Computed values

Ga2TeS4 (I4/m), Va_S defect, defect formation energy minimized over growth conditions / r²SCAN+rVV10 with HSE06 band edges / formation energy at the VBM for charge state +2: 1.28 eV / formation energy at the VBM for charge state +1: 2.42 eV / formation energy at the VBM for charge state 0: 2.09 eV / formation energy at the VBM for charge state -1: 2.95 eV / formation energy at the VBM for charge state -2: 5.93 eV / formation energy at the VBM for charge state -3: 8.58 eV
GaAl3P3Sb (Amm2) / DFT (PBEsol) / incompressibility: 74 GPa
Cs4Au2PAs (Amm2) / r2SCAN meta-GGA (remark: doubtful) / orientationally averaged electronic relative permittivity εr,∞: 6.308 / orientationally averaged refractive index in the long-wavelength limit: 2.511
MoCo6Ga (P4/mmm) / SevenNet-l3i5 (machine-learned potential) / G_VRH: 78.82 GPa / E_Hill: 207.2 GPa / stiffness matrix element C11: 315.9 GPa / stiffness matrix element C12: 64.33 GPa / stiffness matrix element C13: 168.1 GPa / stiffness matrix element C33: 248.6 GPa
Ba4RhSbO8 (Cmmm), interstitial Rh, in the growth that favours it most / r²SCAN with HSE06 band edges (remark: further charges may be stable) / formation energy ΔEf with the Fermi level at the center of the bandgap: 4.43 eV
KCd4P3 (R-3m) / r2SCAN meta-GGA / mean longitudinal optical phonon energy: 23 meV
ZrVO4 (P2/c), T = 600 K / r²SCAN+U / cutoff frequency for 50% of the phonon heat transport in 100 nm grains: 122 cm-1 / cutoff frequency for 90% of the phonon heat transport in 100 nm grains: 425 cm-1
C3H7NO4 (Pna21) / r²SCAN+rVV10 / average QTAIM charge of C: 0.43 e / average QTAIM charge of H: 0.24 e / average QTAIM charge of O: -0.85 e / average QTAIM charge of N: 0.44 e
Sc3InO (Pm-3m), (100) surface / r2SCAN meta-GGA (remark: on the Sc2O side of (100), next to Sc) / dissociative chemisorption energy of N2 with fragments on neighbouring sites at the r²SCAN level: -5.89 eV
MgMoPt2 (P4/mmm) / r2SCAN meta-GGA / interband imaginary permittivity ε″ at 3 eV: 18 / interband imaginary permittivity ε″ at 5 eV: 11
Na2Zn2TeO6 (C2/m) / r2SCAN meta-GGA / electron effective mass m*: 0.41 m₀
AlBP2 (R3m), under 6 GPa pressure / DFT (PBEsol) / minimum optical phonon frequency ω_min at the Γ point (imaginary modes negative): 115.9 cm-1
Li2ZnGeS4 (Pc), electrons / r²SCAN with spin–orbit coupling / thermopower S with 1e+18 carriers/cm³ at 600 K: -712 uV/K / thermopower S with 1e+19 carriers/cm³ at 600 K: -514 uV/K / thermopower S with 1e+20 carriers/cm³ at 600 K: -316 uV/K / thermopower S with 1e+21 carriers/cm³ at 600 K: -121 uV/K
YZrZn2 (P4/mmm) / r2SCAN meta-GGA / calculated Eg: 0.00 eV
WNi3Cu2 (P4/mmm) / PET-OMat-S (machine-learned potential) / G_VRH: 75.91 GPa / E_Hill: 200.8 GPa / stiffness matrix element C11: 290.8 GPa / stiffness matrix element C12: 125.0 GPa / stiffness matrix element C13: 164.2 GPa / stiffness matrix element C33: 216.1 GPa
ScMgZn17 (R3m) / r2SCAN meta-GGA / reflectance at 450 nm: 73 % / reflectance at 550 nm: 69 % / reflectance at 633 nm: 65 % / reflectance at 650 nm: 64 %
C11H7NO6 (P-1) / r²SCAN with spin–orbit coupling / r²SCAN energy gap with spin-orbit interaction: 2.18 eV
SrGeTeO6(0001) covered by As2O5(101) / r²SCAN+rVV10 / work of separation per unit area: 1.17 J m-2 / smallest cross-interface atomic separation: 1.65 angstrom / interface dipole potential: 3.51 eV
Ti3NiPd3 (C2/m) / r2SCAN meta-GGA / enthalpy of formation: -0.47 eV atom⁻¹
Fe2WO6 (Pnnm) / r²SCAN+U / electron effective mass m*: 2.90 m₀
β-silicon nitride (P63/m), (O_i + O_i) complex / HSE06 hybrid DFT (remark: O_i–O_i can rearrange into a lower defect) / metastable transition level ε(2-/3-) measured from the VBM: 5.09 eV / metastable transition level ε(2-/3-) measured down from the CBM: 0.68 eV
MgPtTeO6 (P-31c) / r2SCAN meta-GGA / shear modulus: 74.4 GPa / Young's modulus of elasticity: 188 GPa / Poisson's ratio (μ): 0.27 / crystallographic density Dx: 7.21 g/cm3 / bulk modulus under hydrostatic loading: 122 GPa / universal anisotropic index: 0.79
Ba5LaSe6 (C2/m) / r²SCAN+rVV10 / incompressibility: 46 GPa
Ca3Pd9B2Ge (P-3m1), Ga substituting for B, 1 in 4 / HSE06 hybrid DFT / density of states within about 0.4 eV of the Fermi energy: 0.272 states/eV per atom